First-principles data

* Sc2InAl2N5 (R3m): PET-OMAD-S (machine-learned potential) average volume per atom 10 Å3/atom